Computed values

PBEsol+U predicts that trigonal SrMoAsO6 [P312] has an average volume per atom of 13.4 Å³ per atom.